Calculations on cubic AlIrOsTi [No. 216] with DFT-r2SCAN yield a total magnetic moment per formula unit of 0.00 μB.